Simulation summary

1. TaIrTe4 (Cm): hybrid DFT (HSE06) calculated band gap 0.00 eV
2. calcium cadmium antimonide (Ca2CdSb2) (Pnma, no. 62), at 300 kelvin: r2SCAN+rVV10 lattice thermal conductivity within one 100 nm grain (a) 0.47 W/(m K), lattice thermal conductivity within one 100 nm grain (b) 0.79 W/(m K), lattice thermal conductivity within one 100 nm grain (c) 0.53 W/(m K)
3. SiS3 (P21/c): r2SCAN+rVV10 density 2.17 g/cm³, energy above competing phases 84 meV/atom, cohesive energy 3.99 eV/atom
4. lithium iron indium fluoride (LiFeInF6) (P42nm, no. 102): hybrid DFT (HSE06) calculated band gap 2.81 eV